Ti$_3$K$_2$Cl$_9$ [P-1] by r2SCAN+U+rVV10 -> energy above the hull (EAH) 117 meV/atom, crystallographic density D$_x$ 2.51 g/cm3
Ag$_3$GeI$_2$F$_6$ [C2/m] by r²SCAN -> calculated band gap including spin-orbit coupling 0.00 eV
Zn$_2$Cd$_2$SeTe$_3$ [R3m] by PET-OMAD-S (machine-learned potential) -> lowest optical phonon frequency at Γ (imaginary shown as negative) 27.70 cm-1, direction-averaged lattice contribution to the thermal conductivity at 300 K 4.951 W/(m K), 300 K lattice thermal conductivity (LTC) transverse to the c axis 5.458 W/(m K), κ$_l$,avg (300 K, no isotope scattering) 5.055 W/(m K)
AgPd$_3$Hf$_2$ [P4mm], uniaxial ε_[001] = +1%, ε$_⊥$ = 0 by r²SCAN -> lowest optical phonon frequency at Γ (imaginary shown as negative) 75.88 cm-1
Na$_2$HPO$_4$·H$_2$O [P-1], p-type carriers by r2SCAN+SOC (remark: The holes are so heavy that they may hop rather than move in bands, which the calculation assumes) -> maximum PF/τ at 300 K 3.3 ×10¹⁰ W/(m K² s), maximum PF/τ at 600 K 2.5 ×10¹⁰ W/(m K² s), maximum PF/τ at 900 K 2.3 ×10¹⁰ W/(m K² s)
tetragonal BaO2 [I4/mmm], -2% uniaxial strain along [100] by r²SCAN -> lowest optical phonon frequency at Γ (imaginary shown as negative) 175.7 cm-1, direction-averaged lattice contribution to the thermal conductivity at 300 K 5.402 W/(m K), 300 K lattice thermal conductivity (LTC) transverse to the c axis 5.644 W/(m K), lattice thermal conductivity in the c direction at 300 K 4.919 W/(m K), κ$_l$,avg (300 K, no isotope scattering) 5.422 W/(m K)
(11-2) Au$_7$Pt$_3$ surface [C2/m] by r²SCAN -> r2SCAN-calculated energy of nondissociative adsorption of N$_2$ -0.42 eV
Sn$_2$Ni$_4$Y$_3$Si$_2$ [Immm] by r²SCAN -> G 56.9 GPa, Young's modulus E 146 GPa, Poisson ratio 0.28, crystallographic density D$_x$ 6.72 g/cm3, hydrostatic bulk modulus 112 GPa, A$_U$ 0.25
Bi$_2$Sr$_2$O$_2$Se$_3$ [C2/m], T/K = 600 by r²SCAN -> median group velocity v$_g$ of the heat carriers in the most thermally resistive direction 1.1 km/s, median phonon scattering time for heat-carrying modes in the direction of poorest heat conduction 4.6 ps
AlTa$_6$Ge [Pm-3] by r²SCAN -> number of electrons in occupied 4p states per Ge atom 3.0, Ge 4p-band center vs. E$_F$ (occupied states) -3.69 eV
GaInLa$_2$ [P4/mmm] by r²SCAN -> incompressibility 53 GPa
L21 GaNbRu$_2$ by r²SCAN -> net spin moment 0.00 Bohr magnetons per atom